First-principles data

LaB₃O₆ (lanthanum metaborate) (P2₁/c) / r2SCAN meta-GGA / net moment: 0.00 μB/atom
AlCo₃La₃ (Cmcm) / r2SCAN meta-GGA / net moment: 0.00 μB/atom
UPd2Ge2 (I4/mmm) / HSE06 hybrid DFT (remark: not the ground state) / net moment: 0.61 μB/atom
InV4NiSe8 (F-43m) / GGA-PBEsol / net moment: 0.36 μB/atom
L12 FePd₃, +3% biaxial strain in the (110) plane / GGA-PBEsol / net moment: 1.08 μB/atom; vs expt.: unstrained FePd3 (Cu3Au type, Pm-3m): saturation moment per atom = 1 μB (approximate value)
CoMn₂RhSi₂Ti₂ (P4̄m2) / r2SCAN meta-GGA / net moment: 0.00 μB/atom
B2 MoW (Pm3̄m) / r2SCAN meta-GGA / net moment: 0.00 μB/atom
MnBr₂ (manganese bromide) (P3̄m1) / rVV10 (remark: in its own antiferromagnetic order) / net moment: 0.00 μB/atom